compound; symmetry; case; theory; result
triclinic SrH₄P₂O₆; P1̄; -; r2SCAN and r2SCAN+rVV10; "electronic part of the relative permittivity (ε_el) 2.52; ionic permittivity 2.77; refractive index n 1.59; refractive index anisotropy (Δn) 0.064; normal-incidence reflectance below the band gap 0.051; electronic polarisability 11.7 Å³ per formula unit"
alpha-dicerium trisulfide; -; T = 300 K; r²SCAN; "median heat-carrier MFP 19 nm; median velocity of the phonons responsible for heat conduction 2.4 km s⁻¹; median relaxation time of heat-carrying phonons 7.7 ps"
Pm-3m Ca3PN(100) on Pm-3m BaSnO3(100); -; -; r2SCAN+rVV10 with HSE06 band edges; "valence band step from BaSnO₃ to Ca₃PN 3.22 eV; conduction band step from BaSnO₃ to Ca₃PN 2.25 eV"
Hf2MnNi3; P63/mmc; -; r²SCAN; "Hf 5d projected DOS at the Fermi level (states/eV per Hf atom) 0.88; Mn 3d projected DOS at the Fermi level (states/eV per Mn atom) 0.48; Ni 3d projected DOS at the Fermi level (states/eV per Ni atom) 0.50"
orthorhombic BaPd₅Al₂; Immm; -; r²SCAN; avg. Im ε_inter for λ from 800 to 2500 nm 29
hexagonal YCu₂In₃; P6/mmm; -; r²SCAN; "width of the hyperbolic region 0.00 eV; avg. Im ε_inter for λ from 800 to 2500 nm 33"
monoclinic Ba₂ZnNAs; P2₁/m; -; PET-OMat-S (machine-learned potential); "min. optical phonon freq. at Γ (imag. as negative) 54.02 1/cm; average lattice thermal conductivity at 300 K 1.869 W m⁻¹ K⁻¹; mean κ_lat of the monoisotopic crystal at T = 300 K 1.879 W m⁻¹ K⁻¹"
monoclinic YSb₃S₆; P2₁/m; -; r2SCAN+rVV10 and r2SCAN; mean polar LO phonon energy 25 meV
monoclinic Sr₂FeAuO₆; C2/m; -; r2SCAN+U; "mean net atomic charge of Sr from Bader analysis 1.63 e; mean net atomic charge of Fe from Bader analysis 1.94 e; mean net atomic charge of Au from Bader analysis 1.64 e; mean net atomic charge of O from Bader analysis -1.14 e"
BaZnOS(010) [Cmcm]/InGaP₂(001) [P4̄m2] [zincblende (100)] heterointerface; -; -; r2SCAN+rVV10 with HSE06 band edges; "valence band step from InGaP₂ to BaZnOS -1.40 eV; conduction band step from InGaP₂ to BaZnOS 0.20 eV"
orthorhombic MnHfSb₂O₈; Cmmm; -; HSE; calculated E_gap 1.75 eV
triclinic GeTa₂O₆; P1̄; -; r²SCAN; "crystal density 7.76 g/cc; E_compound − E_competing phases 21 meV/atom; cohesive energy (E_coh) 6.78 eV per atom"
orthorhombic VW₃Mo₂; Cmmm; -; r²SCAN; "rigidity modulus 132 GPa; Young's modulus E 343 GPa; Poisson's coefficient ν 0.30; crystal density 14.3 g/cc; K 284 GPa; universal anisotropy index A^U 0.13"
orthorhombic CuInPoSe; I2₁2₁2₁; -; r2SCAN+rVV10; "electric field gradient V_zz at Cu -2.26 ×10²¹ V/m²; (V_xx − V_yy)/V_zz at the Cu site 0.73; magnitude of e²qQ/h at the Cu site 12.0 MHz; frequency of the uppermost Cu NQR line 6.51 MHz; electric field gradient V_zz at In -3.94 ×10²¹ V/m²; (V_xx − V_yy)/V_zz at the In site 0.39"
rhombohedral RhTe₆I₃; R3̄c; -; perturbation theory (r2SCAN); ε_inf specified in the AMSET settings 12.3
tetragonal AgIn₂SbTe₂; I4̄m2; (001) surface plane, outermost layer half a layer of Ag, subsurface Te; r2SCAN+rVV10; outward relaxation of surface Ag atoms relative to the slab center -1.43 angstrom